Computed values

[LDA] Ag2Ga2TeSe3 [P1] (remark: doubtful: it includes the strain energy of another functional's geometry): enthalpy of formation = -0.2 eV/atom
[r²SCAN] tetragonal TiTa2Ge2 [P4/mbm]: enthalpy of formation = -0.5 eV/atom
[HSE] rhombohedral LaTlS2 [R3m]: enthalpy of formation = -1.6 eV/atom
[HSE] rhombohedral Li3LuO3 [R-3]: enthalpy of formation = -2.5 eV/atom
[r²SCAN] orthorhombic Mg2GeO4 [Imma]: enthalpy of formation = -2.5 eV/atom
[BEEF-vdW, with its ensemble's spread] orthorhombic NaBF4: enthalpy of formation = -3.0 eV/atom [experiment: formation enthalpy -1774 kJ/mol (single crystal, 298 K)]
[r²SCAN] hexagonal CaCo2H6 [P6/mmm]: enthalpy of formation = -0.2 eV/atom
[r²SCAN] monoclinic La2Y3S4 [C2/m]: enthalpy of formation = -2.0 eV/atom
[r²SCAN] monoclinic Li2Si4O9 [P21/c]: enthalpy of formation = -2.9 eV/atom
[BEEF-vdW] rock-salt EuS [Fm-3m]: enthalpy of formation = -2.2 eV/atom [experiment: formation enthalpy -443.5 kJ/mol (rock-salt, 298 K)]
[MACE-MPA-0 (machine-learned potential)] trigonal ScAl2B3N6 [P31m]: enthalpy of formation = -0.9 eV/atom
[r²SCAN] tetragonal Zr3GeO8 [I-42m]: enthalpy of formation = -3.3 eV/atom